## RuCa3O6 (P2_1/c, no. 14), calculated at 600 K
r2SCAN results
lattice component of thermal conductivity (κl): 1.8 W/(m·K)
κL (isotopically pure): 1.8 W/(m·K)
κL at 100 nm grain size: 1.7 W/(m·K)
lattice thermal diffusivity (D_lat): 0.60 mm²/s
volumetric heat capacity at constant volume: 3.08 MJ/(m³ K)
anharmonic linewidth/frequency (heat-capacity-weighted, %): 7.5

## Ta4Na2O11 (R-3c, no. 167), calculated at 300 K
r2SCAN results
lattice component of thermal conductivity (κl): 1.8 W/(m·K)
κL (isotopically pure): 1.8 W/(m·K)
κL at 100 nm grain size: 1.6 W/(m·K)
lattice thermal diffusivity (D_lat): 0.67 mm²/s
volumetric heat capacity at constant volume: 2.64 MJ/(m³ K)
anharmonic linewidth/frequency (heat-capacity-weighted, %): 6.1

## ZrSeS (P2_1/m, no. 11), calculated at 300 K
r²SCAN+rVV10 results
lattice component of thermal conductivity (κl): 8.1 W/(m·K)
κL (isotopically pure): 8.2 W/(m·K)
κL at 100 nm grain size: 4.6 W/(m·K)
lattice thermal diffusivity (D_lat): 5.1 mm²/s
volumetric heat capacity at constant volume: 1.57 MJ/(m³ K)
anharmonic linewidth/frequency (heat-capacity-weighted, %): 3.6

## AuSiAs (C2, no. 5), calculated at 600 K
r2SCAN results
lattice component of thermal conductivity (κl): 11 W/(m·K)
κL (isotopically pure): 11 W/(m·K)
κL at 100 nm grain size: 5.5 W/(m·K)
lattice thermal diffusivity (D_lat): 5.7 mm²/s
volumetric heat capacity at constant volume: 1.95 MJ/(m³ K)
anharmonic linewidth/frequency (heat-capacity-weighted, %): 0.95